Simulation summary

When Fe_i in 2H-tungsten(IV) sulfide (space group P63/mmc) is calculated with HSE06, the transition level above valence band (+1/0) is 1.42 eV and the transition level below conduction band (+1/0) is 0.16 eV.

We ran HSE06 on F_Se in AgAlSiSe4 (space group I-4) and found that its transition level above valence band (+1/0) is 1.36 eV, its transition level below conduction band (+1/0) is 1.57 eV, its transition level above valence band (0/-1) is 1.37 eV and its transition level below conduction band (0/-1) is 1.57 eV.

When Sc_Hf in Hf2(CN2)N2 (space group P-3m1) is calculated with r2SCAN with HSE06 band edges, the transition level above valence band (+1/-1) is 0.46 eV and the transition level below conduction band (+1/-1) is 3.09 eV.

We ran PBE0 on N on O's site next to interstitial Cu in monoclinic HfO2 (space group P21/c) (remark: N_O–Cu_i(+5) may not be converged) and found that its transition level above valence band (+5/+4) is 1.24 eV.